Simulation summary

- Ba2Au2Sb in C2/m, No. 12: r2SCAN+rVV10 energy above the ground-state hull 108 meV atom⁻¹, cohesive energy (E_coh) 3.86 eV atom⁻¹, D(EF) 0.39 per eV per atom, Sommerfeld parameter γ from the bare DOS at EF 4.55 mJ/(mol K²), ρ_calc 8.13 g cm⁻³, ΔEf with SOC -0.881 eV atom⁻¹
- TiZn5 in Immm: r²SCAN energy above the ground-state hull 61 meV atom⁻¹, cohesive energy (E_coh) 2.11 eV atom⁻¹, D(EF) 0.46 per eV per atom, Sommerfeld parameter γ from the bare DOS at EF 6.54 mJ/(mol K²), ρ_calc 6.98 g cm⁻³
- Ag3Te2 in Ibam: r²SCAN energy above the ground-state hull 31 meV atom⁻¹, cohesive energy (E_coh) 2.69 eV atom⁻¹, D(EF) 0.43 per eV per atom, Sommerfeld parameter γ from the bare DOS at EF 5.05 mJ/(mol K²), ρ_calc 7.98 g cm⁻³, ΔEf with SOC -0.062 eV atom⁻¹
- Sr2RhAg in Amm2: r²SCAN energy above the ground-state hull 48 meV atom⁻¹, cohesive energy (E_coh) 3.19 eV atom⁻¹, D(EF) 0.26 per eV per atom, Sommerfeld parameter γ from the bare DOS at EF 2.40 mJ/(mol K²), ρ_calc 5.70 g cm⁻³
- La6P3OS2 in C2/m, No. 12: r2SCAN+rVV10 energy above the ground-state hull 80 meV atom⁻¹, cohesive energy (E_coh) 5.97 eV atom⁻¹, D(EF) 0.35 per eV per atom, Sommerfeld parameter γ from the bare DOS at EF 10.0 mJ/(mol K²), ρ_calc 5.58 g cm⁻³
- Ta3Mo2Cr in Cmmm: r²SCAN energy above the ground-state hull 62 meV atom⁻¹, cohesive energy (E_coh) 6.52 eV atom⁻¹, D(EF) 0.70 per eV per atom, Sommerfeld parameter γ from the bare DOS at EF 9.84 mJ/(mol K²), ρ_calc 13.45 g cm⁻³, ΔEf with SOC -0.094 eV atom⁻¹
- PtAu14In in Amm2, No. 38: r²SCAN energy above the ground-state hull 32 meV atom⁻¹, cohesive energy (E_coh) 3.55 eV atom⁻¹, D(EF) 0.29 per eV per atom, Sommerfeld parameter γ from the bare DOS at EF 10.9 mJ/(mol K²), ρ_calc 18.13 g cm⁻³, ΔEf with SOC -0.044 eV atom⁻¹
- MnRh3Pt12 in P4/mmm, No. 123: r²SCAN energy above the ground-state hull 15 meV atom⁻¹, cohesive energy (E_coh) 5.62 eV atom⁻¹, D(EF) 1.32 per eV per atom, Sommerfeld parameter γ from the bare DOS at EF 49.6 mJ/(mol K²), ρ_calc 18.77 g cm⁻³, ΔEf with SOC -0.135 eV atom⁻¹
- Ca3Pt4Zn4 in Immm, No. 71: r²SCAN energy above the ground-state hull 35 meV atom⁻¹, cohesive energy (E_coh) 3.97 eV atom⁻¹, D(EF) 0.37 per eV per atom, Sommerfeld parameter γ from the bare DOS at EF 9.7 mJ/(mol K²), ρ_calc 9.24 g cm⁻³, ΔEf with SOC -0.765 eV atom⁻¹
- TiNiP in P21/m, No. 11: r²SCAN energy above the ground-state hull 22 meV atom⁻¹, cohesive energy (E_coh) 5.35 eV atom⁻¹, D(EF) 0.74 per eV per atom, Sommerfeld parameter γ from the bare DOS at EF 5.22 mJ/(mol K²), ρ_calc 6.17 g cm⁻³
- Ca4PtBiO in I4mm: r2SCAN+rVV10 energy above the ground-state hull 106 meV atom⁻¹, cohesive energy (E_coh) 4.46 eV atom⁻¹, D(EF) 0.39 per eV per atom, Sommerfeld parameter γ from the bare DOS at EF 6.44 mJ/(mol K²), ρ_calc 5.69 g cm⁻³, ΔEf with SOC -1.525 eV atom⁻¹
- Sr2RhCuZn6 in Fm-3m, No. 225: r²SCAN energy above the ground-state hull 87 meV atom⁻¹, cohesive energy (E_coh) 2.40 eV atom⁻¹, D(EF) 0.30 per eV per atom, Sommerfeld parameter γ from the bare DOS at EF 7.1 mJ/(mol K²), ρ_calc 5.77 g cm⁻³
- YHf2Rh2 in I4/mmm, No. 139: r²SCAN energy above the ground-state hull 84 meV atom⁻¹, cohesive energy (E_coh) 6.24 eV atom⁻¹, D(EF) 0.91 per eV per atom, Sommerfeld parameter γ from the bare DOS at EF 10.75 mJ/(mol K²), ρ_calc 10.1 g cm⁻³, ΔEf with SOC -0.703 eV atom⁻¹
- MgPtSn in Pnma, No. 62: r²SCAN energy above the ground-state hull 92 meV atom⁻¹, cohesive energy (E_coh) 4.19 eV atom⁻¹, D(EF) 0.25 per eV per atom, Sommerfeld parameter γ from the bare DOS at EF 1.77 mJ/(mol K²), ρ_calc 9.57 g cm⁻³, ΔEf with SOC -0.615 eV atom⁻¹
- AgGa in Pmmn, No. 59: r²SCAN energy above the ground-state hull 34 meV atom⁻¹, cohesive energy (E_coh) 2.83 eV atom⁻¹, D(EF) 0.25 per eV per atom, Sommerfeld parameter γ from the bare DOS at EF 1.20 mJ/(mol K²), ρ_calc 8.70 g cm⁻³
- Y2IrPd3Ga4 in P-4m2, No. 115: r²SCAN energy above the ground-state hull 28 meV atom⁻¹, cohesive energy (E_coh) 4.73 eV atom⁻¹, D(EF) 0.56 per eV per atom, Sommerfeld parameter γ from the bare DOS at EF 13.2 mJ/(mol K²), ρ_calc 8.86 g cm⁻³, ΔEf with SOC -0.827 eV atom⁻¹
- CeAg3I2Br6 in C2/m: r2SCAN+rVV10 energy above the ground-state hull 56 meV atom⁻¹, cohesive energy (E_coh) 3.03 eV atom⁻¹, D(EF) 0.62 per eV per atom, Sommerfeld parameter γ from the bare DOS at EF 17.6 mJ/(mol K²), ρ_calc 5.43 g cm⁻³, ΔEf with SOC -0.890 eV atom⁻¹
- Ca2Au2Ge in C2/c, No. 15: r²SCAN energy above the ground-state hull 77 meV atom⁻¹, cohesive energy (E_coh) 3.72 eV atom⁻¹, D(EF) 0.27 per eV per atom, Sommerfeld parameter γ from the bare DOS at EF 3.20 mJ/(mol K²), ρ_calc 8.11 g cm⁻³, ΔEf with SOC -0.746 eV atom⁻¹
- Hf3Au4Al2 in C2/m, No. 12: r²SCAN energy above the ground-state hull 53 meV atom⁻¹, cohesive energy (E_coh) 5.00 eV atom⁻¹, D(EF) 0.53 per eV per atom, Sommerfeld parameter γ from the bare DOS at EF 11.25 mJ/(mol K²), ρ_calc 14.17 g cm⁻³, ΔEf with SOC -0.600 eV atom⁻¹
- BaPd4Sn4 in I4/m, No. 87: r²SCAN energy above the ground-state hull 49 meV atom⁻¹, cohesive energy (E_coh) 4.09 eV atom⁻¹, D(EF) 0.23 per eV per atom, Sommerfeld parameter γ from the bare DOS at EF 4.95 mJ/(mol K²), ρ_calc 7.94 g cm⁻³, ΔEf with SOC -0.587 eV atom⁻¹
- Ba3Cu2Zn2Sb4 in P-3m1: r2SCAN+rVV10 energy above the ground-state hull 28 meV atom⁻¹, cohesive energy (E_coh) 3.42 eV atom⁻¹, D(EF) 0.03 per eV per atom, Sommerfeld parameter γ from the bare DOS at EF 0.7 mJ/(mol K²), ρ_calc 6.10 g cm⁻³, ΔEf with SOC -0.739 eV atom⁻¹
- MnCoAl2 in P4/mmm, No. 123: r²SCAN energy above the ground-state hull 58 meV atom⁻¹, cohesive energy (E_coh) 4.16 eV atom⁻¹, D(EF) 0.34 per eV per atom, Sommerfeld parameter γ from the bare DOS at EF 3.20 mJ/(mol K²), ρ_calc 5.58 g cm⁻³
- Ba4AlSn3 in Pmm2, No. 25: r²SCAN energy above the ground-state hull 42 meV atom⁻¹, cohesive energy (E_coh) 3.39 eV atom⁻¹, D(EF) 0.39 per eV per atom, Sommerfeld parameter γ from the bare DOS at EF 7.44 mJ/(mol K²), ρ_calc 4.89 g cm⁻³, ΔEf with SOC -0.703 eV atom⁻¹
- IrPtZn2 in P4/mmm, No. 123: r²SCAN energy above the ground-state hull 14 meV atom⁻¹, cohesive energy (E_coh) 4.36 eV atom⁻¹, D(EF) 0.24 per eV per atom, Sommerfeld parameter γ from the bare DOS at EF 2.24 mJ/(mol K²), ρ_calc 15.62 g cm⁻³, ΔEf with SOC -0.394 eV atom⁻¹